When orthorhombic Al$_2$MnHf (Cmcm, #63) is calculated with r2SCAN meta-GGA, the shear modulus is 76.3 GPa, the Young's modulus is 188 GPa, the Poisson ratio is 0.23, the density is 7.22 g/cm³, the hydrostatic bulk modulus is 117 GPa and the universal anisotropy index is 0.70.

We ran HSE06 hybrid DFT on monoclinic Bi$_2$LiNaO$_6$ (P2$_1$/c, #14) and found that its net magnetic moment is 0.00 μB per atom.

We ran r2SCAN meta-GGA on Ba5Zn4In (P4/mmm) and found that its field gradient Vzz (In) is -7.38 ×10²¹ V/m², its field gradient's asymmetry (In) is 0.00, its quadrupole coupling size (In) is 138 MHz and its highest NQR line (In) is 23.0 MHz.

We ran r2SCAN meta-GGA on monoclinic Pt$_2$CaSb$_2$ (P2$_1$/m, #11) and found that its mean Bader basin volume (Ca) is 14.8 Å³, its mean Bader basin volume (Pt) is 25.8 Å³ and its mean Bader basin volume (Sb) is 23.6 Å³.

We ran r2SCAN meta-GGA on La5Sn3 (P63/mcm) and found that its computed band gap with spin-orbit coupling is 0.00 eV.

When cubic Rh$_6$NbZr (Fm$\bar{3}$m, #225) is calculated with linear response in r2SCAN, the electron-phonon coupling λ in r2SCAN is 0.31.

We ran rev-vdW-DF2 on neutral antisite indium on the aluminum sublattice (next to 4 Sb) in trigonal AlIn$_2$PSb$_2$ (P3m1, #156) (48-site supercell, all Δμ = 0 relative to the elemental phases) (remark: doubtful: it includes the strain energy of another functional's geometry) and found that its formation energy is 0.34 eV.

When hexagonal InMn$_2$C (P6$_3$/mmc, #194) is calculated with r2SCAN meta-GGA, the electrons per atom (filled shells, C 2p) is 3.4 and the band centre from the Fermi level (filled shells, C 2p) is -5.33 eV.

When rhombohedral BaNi$_2$P$_2$O$_8$ (R$\bar{3}$, #148) is calculated with r2SCAN+U, the nearest neighbours (P–O) is 1.51 Å, the nearest neighbours (Ni–O) is 2.06 Å and the nearest neighbours (Ba–O) is 2.86 Å.

We ran r2SCAN+rVV10 on a-B$_{45}$N$_{29}$H$_{26}$ (at.%, mass density 2.031 g cm⁻³) (remark: a learned potential made the glass; this method failed its lab check; its conductivities tend to be low) and found that its Allen-Feldman thermal conductivity (600 K) is 1.56 W/(m K).

When orthorhombic In$_2$Cu$_3$Ca (Cmcm, #63) is calculated with r2SCAN meta-GGA, the width of hyperbolic range is 0.00 eV and the mean interband ε2 from 800 to 2500 nm is 46.

When rhombohedral stannic selenide (R$\bar{3}$m, #166) (4.5 GPa) is calculated with r2SCAN+rVV10 (remark: without LO-TO splitting), the highest zone-center phonon frequency is 261 cm⁻¹.

When Sr3LaFe4O12 (Im-3m) is calculated with r2SCAN+U, the electrons per atom (filled shells, La 5d) is 1.1, the band centre from the Fermi level (filled shells, La 5d) is -3.29 eV, the electrons per atom (filled shells, La 4f) is 0.2, the band centre from the Fermi level (filled shells, La 4f) is -2.34 eV, the electrons per atom (filled shells, Fe 3d) is 5.6 and the band centre from the Fermi level (filled shells, Fe 3d) is -6.35 eV.

When triclinic dimagnesium diborate(01$\bar{1}$) (O-terminated, with Mg beneath, from the bulk band edges) is calculated with r2SCAN meta-GGA, the surface ionization energy is 7.03 eV.

When monoclinic dinickel boride (C2/m, #12) is calculated with r2SCAN meta-GGA, the nearest neighbours (B–B) is 1.85 Å and the nearest neighbours (Ni–B) is 1.98 Å.

We ran r2SCAN meta-GGA on tetragonal silver bismuth tungstate (I$\bar{4}$, #82) and found that its shear modulus is 27.8 GPa, its Young's modulus is 75.5 GPa, its Poisson ratio is 0.36, its density is 8.34 g/cm³, its hydrostatic bulk modulus is 89.5 GPa and its universal anisotropy index is 0.70.